formula & symmetry & method & result \\
\hline
GdCd4O(BO3)3 & Cm & BLYP & volume of the unit cell (Z = 2) 465.5 Å³ \\
InF3 & R-3c & r2SCAN+U & volume of the unit cell (hexagonal axes) 355.4 Å³; number of formula units Z 6 \\
orthorhombic InGaSb2 & No. 25 & HSE06 & volume of the unit cell (4 atoms) 102.5 Å³ \\
orthorhombic TiP2S6 & No. 43 & r2SCAN & volume of the unit cell (72 atoms) 1897 Å³ \\
rhombohedral ZnPdF6 & No. 148 & r2SCAN & volume of the unit cell (hexagonal axes) 289.9 Å³; number of atoms in the cell 24 \\
LiAuB2C2 & P-3m1 & r2SCAN+rVV10 & volume of the unit cell (Z = 1) 62.22 Å³ \\
Sn3Se2Te & Cmc21 & r2SCAN+rVV10 & volume of the unit cell (Z = 4) 860.3 Å³ \\
tetragonal CaC2 & No. 139 & r2SCAN & volume of the unit cell (Z = 2) 95.58 Å³ \\
Hf4Pd3Au & Pm & r2SCAN+D3(BJ)-ATM & volume of the unit cell 149.6 Å³; number of atoms in the cell 8 \\
triclinic Cr3(P2O7)2 & No. 2 & r2SCAN+U & volume of the unit cell (Z = 2) 473.3 Å³ \\
μ-Ta7Fe6 & - & PBEsol & volume of the unit cell (hexagonal axes) 551.1 Å³; number of formula units Z 3 \\
tetragonal CoCu2In & No. 123 & PBEsol & volume of the unit cell 52.06 Å³; number of formula units Z 1 \\
cubic Hf3WC4 & No. 221 & r2SCAN & volume of the unit cell (8 atoms) 94.48 Å³ \\
NiCo2O4 & Imma & r2SCAN+U & volume of the unit cell 270.2 Å³; number of formula units Z 4 \\
monoclinic Ni12Rh2O15 & No. 12 & r2SCAN+U & volume of the unit cell (58 atoms) 553.9 Å³; volume per atom 9.550 Å³ \\
Sr4Rh4PbSi3 & I4mm & r2SCAN+SOC & volume of the unit cell 613.9 Å³; number of atoms in the cell 24 \\